crystal & space group & theory & cell volume V (16 atoms) [Å³] & volume per atom [Å³] \\
\hline
NaHg$_2$AlTe$_4$ & I-42m & r2SCAN+rVV10 & 546.4 & 34.15 \\